At the r²SCAN level, elpasolite K2NaScF6 shows a shear modulus of 27.9 GPa, a Young's modulus E of 70.0 GPa, a lateral contraction ratio ν of 0.26, a ρ_calc of 2.88 g cm⁻³, a bulk modulus of elasticity of 47.6 GPa and an A^U of 0.43.